DFT results

crystal & space group & method & remark & result \\
\hline
Li6AsS5I & Cc & r²SCAN & signs depend on the cell's orientation & piezoelectric stress coefficient (e11) -0.11 C/m²; piezoelectric stress coefficient (e12) 0.23 C/m²; piezoelectric stress coefficient (e13) -0.05 C/m²; piezoelectric stress coefficient (e15) -0.15 C/m²; piezoelectric stress coefficient (e24) -0.14 C/m²; piezoelectric stress coefficient (e26) 0.21 C/m² \\
WMoTe3Se & P3m1 & r2SCAN+rVV10 and r2SCAN & signs depend on the cell's orientation & piezoelectric stress coefficient (e15) 0.00 C/m²; piezoelectric stress coefficient (e22) 0.02 C/m²; piezoelectric stress coefficient (e31) 0.00 C/m²; piezoelectric stress coefficient (e33) 0.00 C/m² \\
manganese gallium selenide MnGa₂Se₄ & I4̄2m & r2SCAN and PBEsol+U & signs depend on the cell's orientation & piezoelectric stress coefficient (e14) -0.07 C/m²; piezoelectric stress coefficient (e36) -0.02 C/m² \\
KAg₂PS₄ & I4̄2m & r²SCAN & signs depend on the cell's orientation & piezoelectric stress coefficient (e14) -0.07 C/m²; piezoelectric stress coefficient (e36) -0.12 C/m² \\
C14H20Cl2N2Na2O7S2 & C2 & r2SCAN+rVV10 and r2SCAN & signs depend on the cell's orientation & piezoelectric stress coefficient (e14) 0.00 C/m²; piezoelectric stress coefficient (e16) 0.02 C/m²; piezoelectric stress coefficient (e21) 0.08 C/m²; piezoelectric stress coefficient (e22) -0.02 C/m²; piezoelectric stress coefficient (e23) -0.05 C/m²; piezoelectric stress coefficient (e25) -0.03 C/m² \\
Sb₆O₇(SO₄)₂ & Ccc2 & r²SCAN & signs depend on the cell's orientation & piezoelectric stress coefficient (e15) -0.38 C/m²; piezoelectric stress coefficient (e24) -0.83 C/m²; piezoelectric stress coefficient (e31) -0.54 C/m²; piezoelectric stress coefficient (e32) -1.11 C/m²; piezoelectric stress coefficient (e33) -1.44 C/m² \\
ordered CuInTe₀.₅S₁.₅ & C2 & r²SCAN & signs depend on the cell's orientation & piezoelectric stress coefficient (e34) -0.09 C/m²; piezoelectric stress coefficient (e36) -0.06 C/m² \\
ordered Cd₀.₂Zn₀.₈Se & I4̄m2 & r²SCAN & signs depend on the cell's orientation & piezoelectric stress coefficient (e15) -0.07 C/m²; piezoelectric stress coefficient (e31) -0.03 C/m² \\
PdP₂S₆ & C2 & r2SCAN+rVV10 and r2SCAN & signs depend on the cell's orientation & piezoelectric stress coefficient (e14) -0.02 C/m²; piezoelectric stress coefficient (e16) -0.26 C/m²; piezoelectric stress coefficient (e21) -0.26 C/m²; piezoelectric stress coefficient (e22) 0.27 C/m²; piezoelectric stress coefficient (e23) 0.00 C/m²; piezoelectric stress coefficient (e25) -0.02 C/m² \\